DFT results

F$_6$GePt (R$\bar{3}$m, No. 166) was studied in SevenNet-0 (machine-learned potential), where its unit cell volume (hexagonal axes, 24 atoms) equals 418.4 Å³. CaGeTe$_2$ (Pm, No. 6) was studied in SCAN+rVV10, where its unit cell volume equals 121.1 Å³ and its number of formula units Z equals 1. Na3Au2Br (P4/mmm) was studied in MACE-MPA-0 (machine-learned potential), where its unit cell volume equals 140.5 Å³, its number of atoms in the cell equals 6 and its volume per atom equals 23.41 Å³. Within r2SCAN, RbMgVO4 (P63) is found to have a unit cell volume (Z = 2) of 245.0 Å³. Within r2SCAN+rVV10, N$_2$NaSn$_2$ (R$\bar{3}$m, No. 166) is found to have a unit cell volume (hexagonal axes) of 231.9 Å³, a number of formula units Z of 3 and a volume per atom of 15.46 Å³. Within r2SCAN, AsGe$_5$Zr$_4$ (Cmcm, No. 63) is found to have a unit cell volume (Z = 4) of 748.4 Å³ and a volume per atom of 18.71 Å³. Within MACE-MPA-0 (machine-learned potential), Mg$_2$S$_4$Sn (Pnma, No. 62) is found to have a unit cell volume (Z = 4) of 621.7 Å³. Cs$_2$CuF$_4$ (I4/mmm, No. 139) was studied in PBEsol, where its unit cell volume equals 256.1 Å³, its number of atoms in the cell equals 14 and its volume per atom equals 18.29 Å³. Within r2SCANh, Nb$_8$O$_{48}$Sb$_8$SnTi$_7$ (P1, No. 1) is found to have a unit cell volume of 884.9 Å³ and a number of formula units Z of 1. Cu$_4$MgZn (F$\bar{4}$3m, No. 216) was studied in PET-OMat-S (machine-learned potential), where its unit cell volume equals 331.0 Å³ and its number of formula units Z equals 4. Within r2SCAN, Zn3TeO6 (R3) is found to have a unit cell volume (hexagonal axes, 30 atoms) of 321.9 Å³. CdMn$_2$O$_4$Zn (I$\bar{4}$2m, No. 121) was studied in PBEsol (remark: not the ground state), where its unit cell volume equals 212.8 Å³, its number of atoms in the cell equals 16 and its volume per atom equals 13.30 Å³. Within r2SCAN+rVV10, GaMg$_3$N (Pm$\bar{3}$m, No. 221) is found to have a unit cell volume (5 atoms) of 76.83 Å³ and a volume per atom of 15.37 Å³. CdMgS$_7$Zn$_5$ (Cm, No. 8) was studied in r2SCAN, where its unit cell volume equals 580.5 Å³ and its number of atoms in the cell equals 28. Within PBE, In$_3$Na$_5$O$_4$ (I4/mmm, No. 139) is found to have a unit cell volume (24 atoms) of 425.0 Å³. Within r2SCAN, GeHgRb$_2$Se$_4$ (I$\bar{4}$2m, No. 121) is found to have a unit cell volume (Z = 2) of 482.5 Å³. Br$_2$Cd$_3$ClP (Pm, No. 6) was studied in r2SCAN, where its unit cell volume equals 230.1 Å³ and its number of atoms in the cell equals 7. Cd$_2$HgMgTe$_4$ (Pmm2, No. 25) was studied in LDA, where its unit cell volume equals 261.0 Å³, its number of formula units Z equals 1 and its volume per atom equals 32.62 Å³. Within SevenNet-l3i5 (machine-learned potential), CaNi$_3$Si$_9$Sr$_5$ (Amm2, No. 38) is found to have a unit cell volume (36 atoms) of 776.9 Å³. S$_5$SeSn$_3$ (P3m1, No. 156) was studied in PBE+D3(BJ), where its unit cell volume equals 207.1 Å³ and its number of formula units Z equals 1. Within PBEsol, SrNi2Ge (P63/mmc) is found to have a unit cell volume of 149.1 Å³ and a number of atoms in the cell of 8. Within r2SCAN, PtS$_2$Y$_4$ (Cmcm, No. 63) is found to have a unit cell volume of 667.2 Å³, a number of atoms in the cell of 28 and a volume per atom of 23.83 Å³. SrMoIr (P4/nmm) was studied in MS-B86bl, where its unit cell volume (Z = 2) equals 147.3 Å³ and its volume per atom equals 24.54 Å³. Within MACE-MPA-0 (machine-learned potential), S$_4$SnTi (Imma, No. 74) is found to have a unit cell volume (24 atoms) of 532.3 Å³ and a volume per atom of 22.18 Å³. K2Li6Pd (P-3m1) was studied in r2SCAN, where its unit cell volume (Z = 1) equals 265.3 Å³ and its volume per atom equals 29.48 Å³. FeV$_5$ (Cmmm, No. 65) was studied in optPBE-vdW, where its unit cell volume equals 153.0 Å³ and its number of formula units Z equals 2. Within PBEsol, FeSb$_2$ (I4/mcm, No. 140) is found to have a unit cell volume (Z = 4) of 229.6 Å³. BaCl$_6$Cs$_2$Eu (Cmc2$_1$, No. 36) was studied in PBE, where its unit cell volume equals 1638 Å³ and its number of atoms in the cell equals 40. CdPd$_2$Pt$_2$ (Immm, No. 71) was studied in optPBE-vdW, where its unit cell volume equals 164.5 Å³, its number of atoms in the cell equals 10 and its volume per atom equals 16.45 Å³. Within LDA, Si$_4$TiZr (Amm2, No. 38) is found to have a unit cell volume of 178.5 Å³ and a number of formula units Z of 2. Mg$_2$O$_4$Si (Pmma, No. 51) was studied in r2SCAN, where its unit cell volume equals 138.6 Å³ and its number of formula units Z equals 2. In$_4$P$_4$PbSe (R3m, No. 160) was studied in PBEsol, where its unit cell volume (hexagonal axes) equals 826.3 Å³ and its number of atoms in the cell equals 30.